DFT results

| crystal | symmetry | system | theory | energy of cleavage [J m⁻²] |
|---|---|---|---|---|
| MgPb<sub>2</sub>I<sub>6</sub> | C2/m | 2D sheet, thickness of 3 layers | r2SCAN+D3(BJ) | 0.18 |
| MnCoS<sub>2</sub> | P-4m2 | 2D sheet, thickness of 2 layers | r2SCAN+D3(BJ) | 0.46 |